Simulation summary

Within PBEsol, MnFe₄Co₄Ni in P4mm is found to have a volume of the unit cell (Z = 1) of 105.5 Å³.
Within PBEsol, La3GeS2 in P-3m1 is found to have a unit-cell volume (6 atoms) of 157.7 Å³.
Ti₅Co₁₁ in P4mm was studied in MEAM (force field), where its cell volume (Z = 1) equals 191.4 Å³.
Within r²SCAN, Mg₃Cu₅ in Cmmm is found to have a conventional cell volume (16 atoms) of 224.3 Å³.
Within SevenNet-0 (machine-learned potential), HfTaNbN₃ in Imm2 is found to have a unit cell volume of 135.5 Å³, a number of atoms in the cell of 12 and a volume per atom of 11.29 Å³.
Within r²SCAN, K₂YBiSeS₃ in Pm is found to have a unit cell volume (Z = 1) of 219.2 Å³.
Within PET-MAD-S 1.6+D3(BJ) (machine-learned potential), Sc₂In₂Ga₃N₇ in Cm is found to have a cell volume of 302.0 Å³, a number of formula units Z of 2 and a volume per atom of 10.78 Å³.
Within r2SCAN+rVV10, Y2CTe in R-3m is found to have a volume of the unit cell (hexagonal axes, 12 atoms) of 266.2 Å³.